At the r2SCAN meta-GGA level, Sn substituting for Si at the sevenfold-coordinated CoSi2(001)/Si(001) interface (1.69×10¹⁴/cm²) (remark: a lone dopant may differ; an idealized interface; this method failed its lab check) shows a Schottky barrier height change for electrons relative to the clean interface of -0.02 eV.

At the HSE06 hybrid DFT level, interstitial hydrogen impurity at the interface between Pd(001) and GaN(0001) (1.42×10¹⁴/cm²) (remark: a coarse k-mesh; a lone dopant may differ; an idealized interface; the same calculation in r2SCAN failed its lab check on Si and Ge) shows a Schottky barrier height change for electrons relative to the clean interface of -0.03 eV.

At the r2SCAN meta-GGA level, Te_Si substitutional impurity at the MoSi2(110)∥Si(001) interface (1.12×10¹⁴/cm²) (remark: an idealized interface; this method failed its lab check) shows a Schottky barrier height change for electrons relative to the clean interface of -0.37 eV.